Computed values

According to r²SCAN, Ag$_{2}$STeTl$_{2}$ [P2$_{1}$/m, monoclinic] (carriers: holes, per-atom: 0.1) has a r2SCAN T$_{c}$ for p-type doping of 0.1 holes per atom of 1.7 K, a superconducting critical temperature T$_{c}$ at a hole doping of 0.1 per atom (anisotropic theory, r2SCAN) of 1.7 K, an electron-phonon coupling strength calculated with r2SCAN at a hole concentration of 0.1 per atom of 0.68 and a logarithmic average phonon frequency ω$_{log}$ at 0.1 holes per atom in r2SCAN of 4.9 meV.